{"formula": "monoclinic CoSi₃P₃", "sg": "P2₁", "xc": "r2SCAN meta-GGA", "electronic part of the relative permittivity (εel)": 16.3, "ε0 − ε∞": 3.27, "RI": 4.04, "optical birefringence": 0.111, "sub-bandgap reflectance": 0.364, "electronic polarizability αe [Å³ per formula unit]": 21.4}
{"formula": "triclinic Cu₄Mo₅O₁₇ (copper molybdenum oxide)", "sg": "P1̄", "xc": "r2SCAN meta-GGA", "electronic part of the relative permittivity (εel)": 8.89, "wavenumber of the softest optical phonon [cm-1]": 58, "max. Gamma-point phonon frequency (incl. LO/TO splitting) [cm-1]": 909, "greatest of the three principal refractive indices": 3.18, "largest principal component of the Born dynamical charge on molybdenum [e]": 7.47}